First-principles data

| Formula | Space group | System | Theory | n-type Seebeck coefficient S (n = 10²⁰ cm⁻³, T = 300 K, scattering rate ∝ DOS) [μV/K] | Seebeck coefficient at 300 K and a hole concentration of 10²⁰ cm⁻³ (scattering rate proportional to the DOS) [μV/K] |
|---|---|---|---|---|---|
| tiemannite (HgSe) | - | temperature: 300, doping: 20 | scattering in proportion to the density of states in PBEsol with spin-orbit coupling | -12 | 46 |
| TlAgSe | P4/nmm | temperature: 300, doping: 20 | scattering in proportion to the density of states in r2SCAN with spin-orbit coupling | -15 | 226 |